First-principles data

Ni2SiO4 in Pnma, ion: Cu, by: interstitial, directions: 1 / HSE06 (on a learned potential's structures, which DFT didn't relax again where its forces were small, with any size correction from that potential's own relaxations, and in HSE06's lattice) / copper interstitial migration energy along the most favorable pathway (HSE06) 0.96 eV
HfMoN₂ in No. 62 / a search for hops corrected in HSE06 (with a learned potential, which alone relaxed some or all structures) (remark: here with no correction for the supercell's size) / copper interstitial migration energy along the most favorable pathway (HSE06) 0.391 eV